Simulation summary

Within DFT (r2SCAN), Rh8Ca3B6 (Fmmm, #69) is found to have a hull distance of 0.0 meV per atom, a cohesive energy (E_coh) of 5.81 eV atom⁻¹, a total density of states (TDOS) at EF of 0.27 per eV per atom, an unenhanced Sommerfeld coefficient γ of 10.7 mJ/(mol K²) and a density of 7.36 g/cm³.
Within PBEsol+DMFT, WC-type ruthenium monoboride (RuB) is found to have an electronic specific heat coefficient of 1.374 mJ/(mol K²).